Calculated properties

[r2SCAN+rVV10] amorphous Si-Al-O-N (cation ratio Si:Al = 91:9, N/(N+O) = 0.73) (remark: a learned potential made the glass): ε_∞ = 3.71, static dielectric constant = 7.70
[r2SCAN+rVV10] amorphous In59Hf24Si17 oxide (remark: a learned potential made the glass): ε_∞ = 3.90, static dielectric constant = 14.9
[r2SCAN+rVV10] amorphous As–Se (11 at.% As and 89 at.% Se) (remark: a learned potential made the glass): ε_∞ = 7.65, static dielectric constant = 9.34
[r2SCAN+rVV10] amorphous Ge–Te–S (36 at.% Ge, 14 at.% Te and 50 at.% S) (remark: a learned potential made the glass): ε_∞ = 6.50, static dielectric constant = 10.1
[r2SCAN+rVV10] amorphous HfYLaOx (Hf:Y:La = 82:10:8) (remark: a learned potential made the glass): ε_∞ = 4.34, static dielectric constant = 19.9
[r2SCAN+rVV10] amorphous Hf-La-Si-Al-O-N (cation ratio Hf:La:Si:Al = 58:23:14:5, N/(N+O) = 0.5) (remark: a learned potential made the glass): ε_∞ = 5.31, static dielectric constant = 21.6
[r2SCAN+rVV10] amorphous Si39Ti31Nb30 oxide (remark: a learned potential made the glass): ε_∞ = 3.48, static dielectric constant = 11.6
[r2SCAN+rVV10] melt-quenched amorphous BCNH (atomic ratio B:C:N:H = 46:15:10:29, 1.851 g/cc) (remark: a learned potential made the glass): ε_∞ = 5.81, static dielectric constant = 7.82
[r2SCAN+rVV10] amorphous Si-Al-O-N (cation ratio Si:Al = 95:5, N/(N+O) = 0.33) (remark: a learned potential made the glass): ε_∞ = 2.79, static dielectric constant = 5.64
[r2SCAN+rVV10] amorphous Si–Sb–Te (25 at.% Si, 7 at.% Sb and 68 at.% Te) (remark: a learned potential made the glass): ε_∞ = 9.97, static dielectric constant = 14.8
[r2SCAN+rVV10] amorphous Si51Ca22B14Al13 oxide (remark: a learned potential made the glass): ε_∞ = 2.38, static dielectric constant = 6.09
[r2SCAN+rVV10] amorphous TaHfZrAlOx (Ta:Hf:Zr:Al = 41:27:27:5) (remark: a learned potential made the glass): ε_∞ = 4.45, static dielectric constant = 21.9
[r2SCAN+rVV10] amorphous Zr-Hf-O-N (cation ratio Zr:Hf = 62:38, N/(N+O) = 0.38) (remark: a learned potential made the glass): ε_∞ = 5.89, static dielectric constant = 30.0
[r2SCAN+rVV10] amorphous SiMgOx (Si:Mg = 86:14) (remark: a learned potential made the glass): ε_∞ = 2.22, static dielectric constant = 4.55
[r2SCAN+rVV10] amorphous SnO2/ZnO-doped In2O3 (16.5 mol% SnO2 and 3.1 mol% ZnO) (remark: a learned potential made the glass): ε_∞ = 4.55, static dielectric constant = 16.6
[r2SCAN+rVV10] amorphous SiPYOx (Si:P:Y = 63:25:12) (remark: a learned potential made the glass): ε_∞ = 2.35, static dielectric constant = 5.11
[r2SCAN+rVV10] amorphous Ge–Se–S (9 at.% Ge, 83 at.% Se and 8 at.% S) (remark: a learned potential made the glass): ε_∞ = 6.64, static dielectric constant = 8.01
[r2SCAN+rVV10] amorphous indium zinc tin oxide (In0.75Zn0.19Sn0.06O1.435) (remark: a learned potential made the glass): ε_∞ = 4.53, static dielectric constant = 14.9
[r2SCAN+rVV10] amorphous Al60Si22Ti18 oxide (remark: a learned potential made the glass): ε_∞ = 3.03, static dielectric constant = 9.35
[r2SCAN+rVV10] amorphous Ga27Si19Sb8Te46 (remark: a learned potential made the glass): ε_∞ = 13.3, static dielectric constant = 19.9
[r2SCAN+rVV10] amorphous Sn77Zr23 oxide (remark: a learned potential made the glass): ε_∞ = 4.32, static dielectric constant = 16.7
[r2SCAN+rVV10] amorphous ZnSnGaOx (Zn:Sn:Ga = 50:38:12) (remark: a learned potential made the glass): ε_∞ = 4.18, static dielectric constant = 14.9